Calculated properties

Cr2N5Nb2Ta (#44) was studied in HLE17, where its magnetic moment equals 0.64 μB/atom. substitutional S on the Si site at the MoSi2(001)/Si(110) interface (1.59×10¹⁴ atoms/cm²) was studied in DFT-r2SCAN (remark: an idealized interface; this method failed its lab check), where its electron barrier change due to interface doping, ΦBn(doped) − ΦBn(clean) equals -0.14 eV.